DFT results

Compound	Case	Theory	Remark	Result
monoclinic hafnium dioxide	complex of a Sn substitutional on Hf and a Sn substitutional on Hf	DFT (r2SCAN)	-	binding energy (positive if they attract) (Sn_Hf(0) + Sn_Hf(0) → Sn_Hf–Sn_Hf(0)) 0.04 eV; binding energy (positive if they attract) (Sn_Hf(-2) + Sn_Hf(0) → Sn_Hf–Sn_Hf(-2)) 0.19 eV
wurtzite gallium(III) nitride	complex of an As substitutional on N and a Zn substitutional on Ga	DFT (r2SCAN)	As_N–Zn_Ga can rearrange into a lower defect	binding energy (positive if they attract) (As_N(+1) + Zn_Ga(0) → As_N–Zn_Ga(+1)) 1.03 eV; binding energy (positive if they attract) (As_N(+1) + Zn_Ga(-1) → As_N–Zn_Ga(0)) 1.10 eV; binding energy (positive if they attract) (As_N(0) + Zn_Ga(-1) → As_N–Zn_Ga(-1)) 0.13 eV